Computed values

compound, symmetry, system, functional, result
AlY4Sb, F-43m, 121Sb nuclear gamma resonance (NGR) spectrum, DFT-r2SCAN, "δIS (Sb, rel. to InSb) 1.52 mm/s; antimony nuclear quadrupole coupling e²Qq 6.07 mm/s; principal component of the electric field gradient at the antimony site -13.8 ×10²¹ V/m²; EFG asymmetry (Sb) 0.00"
AgK2SbBr6, P21/c, 121Sb nuclear gamma resonance (NGR) spectrum, r²SCAN+rVV10, "δIS (Sb, rel. to InSb) -9.50 mm/s; antimony nuclear quadrupole coupling e²Qq -0.51 mm/s; principal component of the electric field gradient at the antimony site 1.16 ×10²¹ V/m²; EFG asymmetry (Sb) 0.47"
Cs3Pu3SbS8, R-3m, 121Sb Mössbauer spectrum, r²SCAN+rVV10, "δIS (Sb, rel. to InSb) -8.56 mm/s; antimony nuclear quadrupole coupling e²Qq 1.50 mm/s; principal component of the electric field gradient at the antimony site -3.43 ×10²¹ V/m²; EFG asymmetry (Sb) 0.00"
Au2LaBaSb2, P63/mmc, 121Sb nuclear gamma resonance (NGR) spectrum, r²SCAN+rVV10, "δIS (Sb, rel. to InSb) 1.11 mm/s; antimony nuclear quadrupole coupling e²Qq 8.17 mm/s; principal component of the electric field gradient at the antimony site -18.6 ×10²¹ V/m²; EFG asymmetry (Sb) 0.00"
KNa4SbO5, C2/m, 121Sb Mössbauer spectrum, DFT-r2SCAN, "δIS (Sb, rel. to InSb) 6.73 mm/s; antimony nuclear quadrupole coupling e²Qq -11.37 mm/s; principal component of the electric field gradient at the antimony site 25.9 ×10²¹ V/m²; EFG asymmetry (Sb) 0.08"
Pd5ZrSb, P4/mmm, 121Sb nuclear gamma resonance (NGR) spectrum, DFT-r2SCAN, "δIS (Sb, rel. to InSb) 1.13 mm/s; antimony nuclear quadrupole coupling e²Qq -1.24 mm/s; principal component of the electric field gradient at the antimony site 2.82 ×10²¹ V/m²; EFG asymmetry (Sb) 0.00"
AgNaSbBr6, P312, 121Sb nuclear gamma resonance (NGR) spectrum, r²SCAN+rVV10, "δIS (Sb, rel. to InSb) -4.83 mm/s; antimony nuclear quadrupole coupling e²Qq -0.17 mm/s; principal component of the electric field gradient at the antimony site 0.38 ×10²¹ V/m²; EFG asymmetry (Sb) 0.00"
Rh2SnSb, Pmn21, 121Sb Mössbauer spectrum, DFT-r2SCAN, "δIS (Sb, rel. to InSb) 1.34 mm/s; antimony nuclear quadrupole coupling e²Qq 4.30 mm/s; principal component of the electric field gradient at the antimony site -9.80 ×10²¹ V/m²; EFG asymmetry (Sb) 0.85"
MgSb2H4F16, P-1, 121Sb nuclear gamma resonance (NGR) spectrum, r²SCAN+rVV10, "δIS (Sb, rel. to InSb) 10.00 mm/s; antimony nuclear quadrupole coupling e²Qq 4.72 mm/s; principal component of the electric field gradient at the antimony site -10.8 ×10²¹ V/m²; EFG asymmetry (Sb) 0.59"
BiAu2Sb2, R-3m, 121Sb nuclear gamma resonance (NGR) spectrum, r²SCAN+rVV10, "δIS (Sb, rel. to InSb) -1.38 mm/s; antimony nuclear quadrupole coupling e²Qq -5.16 mm/s; principal component of the electric field gradient at the antimony site 11.8 ×10²¹ V/m²; EFG asymmetry (Sb) 0.00"
Au2SbTe, R3m, 121Sb nuclear gamma resonance (NGR) spectrum, DFT-r2SCAN, "δIS (Sb, rel. to InSb) -3.09 mm/s; antimony nuclear quadrupole coupling e²Qq -1.73 mm/s; principal component of the electric field gradient at the antimony site 3.94 ×10²¹ V/m²; EFG asymmetry (Sb) 0.00"
Y4SiSb2, I-42d, 121Sb nuclear gamma resonance (NGR) spectrum, r²SCAN+rVV10, "δIS (Sb, rel. to InSb) 1.63 mm/s"
Ba2La2Sb2O, I4/mmm, 121Sb Mössbauer spectrum, r²SCAN+rVV10, "δIS (Sb, rel. to InSb) 1.41 mm/s; antimony nuclear quadrupole coupling e²Qq 0.02 mm/s; principal component of the electric field gradient at the antimony site -0.055 ×10²¹ V/m²; EFG asymmetry (Sb) 0.00"